Computed values

With PBEsol, we obtain for La4Ir2Rh (C2/m) a cell volume V (Z = 2) of 384.3 Å³. With LDA, we obtain for Al2Cu (Cmmm) a cell volume V of 166.1 Å³, a number of formula units Z of 4 and a volume per atom of 13.84 Å³. With r2SCAN+rVV10, we obtain for CrRbS2 (R-3m) a cell volume V (hexagonal axes) of 255.4 Å³, a number of atoms in the cell of 12 and a volume per atom of 21.28 Å³. With PBE, we obtain for IrWO6 (P4/mmm) a cell volume V of 109.1 Å³ and a number of formula units Z of 1.